Computed values

When MgNi6As4 [P-6m2] is calculated with r²SCAN (remark: metallic, and in good metals electrons carry most of the heat), the bulk/shear modulus ratio is 4.04, the longitudinal acoustic velocity is 5.14 km s⁻¹, the transverse sound velocity is 2.22 km s⁻¹, the average sound speed v_avg is 2.51 km s⁻¹, the characteristic Debye temperature Θ is 315 K and the theoretical minimum κ_L is 0.95 W m⁻¹ K⁻¹. We ran r²SCAN+rVV10 on C12H12N4 [P21/c] and found that its bulk/shear modulus ratio is 2.58, its longitudinal acoustic velocity is 3.71 km s⁻¹, its transverse sound velocity is 1.88 km s⁻¹, its average sound speed v_avg is 2.10 km s⁻¹, its characteristic Debye temperature Θ is 307 K and its theoretical minimum κ_L is 1.0 W m⁻¹ K⁻¹. When silicon ditelluride (SiTe2) [P21/c] is calculated with r²SCAN+rVV10, the bulk/shear modulus ratio is 1.87, the longitudinal acoustic velocity is 2.29 km s⁻¹, the transverse sound velocity is 1.28 km s⁻¹, the average sound speed v_avg is 1.42 km s⁻¹, the characteristic Debye temperature Θ is 131 K and the theoretical minimum κ_L is 0.26 W m⁻¹ K⁻¹. We ran r²SCAN+rVV10 on RbAuPo [Pmma] and found that its bulk/shear modulus ratio is 1.92, its longitudinal acoustic velocity is 2.08 km s⁻¹, its transverse sound velocity is 1.15 km s⁻¹, its average sound speed v_avg is 1.28 km s⁻¹, its characteristic Debye temperature Θ is 115 K and its theoretical minimum κ_L is 0.22 W m⁻¹ K⁻¹.